{"compound": "Ho5Sb3", "space_group": "No. 193", "method": "r2SCAN+rVV10", "net spin magnetic moment with spin-orbit coupling, excluding 4f moments [μB per formula unit]": 1.12}